First-principles data

Q: What does r2SCAN+rVV10 give for Fm-3m TaN (100) covered by P21 HfZrO4 (001) (remark: carriers leaked into the film; an idealized interface; this method failed its lab check)?
A: The inverse areal capacitance of the interface with ions held fixed is -3.0 m²/F and the added EOT (electronic response only) is -1.0 Å.